Computed values

[r2SCAN+rVV10] C22H20Mn2N4O12P2 (P-1): ΔE_hull = 183 meV/atom, energy of cohesion = 5.19 eV per atom, crystal density = 1.84 g/cc